| Compound | Symmetry | Case | Functional | Remark | Result |
|---|---|---|---|---|---|
| zinc-blende GaSb | - | interstitial Li (Li_i) diffusion, q=+1 | RPA+ on r2SCAN's orbitals | - | migration barrier (in all three dimensions) 0.39 eV |
| TiS | #187 | S diffusion via vacancies, path: the easiest | r2SCAN on a learned potential's paths | - | migration barrier 3.32 eV |
| rutile SnO2 | - | interstitial vanadium diffusion, q=+3, unpaired electrons: 2 | r2SCAN | - | migration barrier (along [0 0 1]) 0.77 eV; upper bound on the migration barrier (in all three dimensions) 1.79 eV |
| tetragonal SrTiO3 | - | F–vacancy pair moving on the O sublattice, q=+3 | HSE06 | The guest and the vacancy have formal charges of one sign, so they may repel, and be kept together only by the definition | migration barrier (in all three dimensions) 0.47 eV; top of the highest hop in which the guest moves 0.46 eV |
| zinc-blende InP | - | Si–vacancy pair moving on the In sublattice, q=-2 | r2SCAN | - | migration barrier (in all three dimensions) 2.96 eV; top of the highest hop in which the guest moves 2.96 eV |
| 3C-SiC | - | interstitial vanadium diffusion, q=+2, unpaired electrons: 3 | HSE06 | If the spin changes on the way, to 1 unpaired electrons, the barrier in r2SCAN could be as low as 2.49 eV; If the spin changes on the way, to 1 unpaired electrons, the barrier in HSE06 could be as low as 2.58 eV; this method missed its lab check | migration barrier (in all three dimensions) 2.86 eV |
| zinc-blende GaP | - | interstitial Al (Al_i) diffusion, q=+3 | RPA+ on HSE06's orbitals | - | migration barrier (in all three dimensions) 1.18 eV |
| Sc2O3 | Ia-3 | Na migration by the interstitial mechanism, bixbyite, charge +1 | HSE06 | - | migration barrier (in all three dimensions) 1.50 eV |
| diamond-cubic Ge | - | interstitial As (As_i) diffusion, q=+1 | RPA+ on r2SCAN's orbitals | - | migration barrier (in all three dimensions) 0.18 eV |
| zinc-blende CdTe | - | interstitial Al (Al_i) diffusion, q=+1 | RPA+ on r2SCAN's orbitals | this method missed its lab check | migration barrier (in all three dimensions) 0.44 eV |
| α-quartz SiO2 | - | C–vacancy pair moving on the O sublattice, q=0, unpaired electrons: 2 | CCSD(T) embedded in RPA+ | The r2SCAN search in the smaller supercell gave a path whose top lies 0.2 eV above this path's highest saddle in that same cell; this method missed its lab check | migration barrier (in all three dimensions) 4.75 eV |
| zinc-blende GaAs | - | interstitial Li (Li_i) diffusion, q=+1 | HSE06 | - | migration barrier (in all three dimensions) 0.52 eV |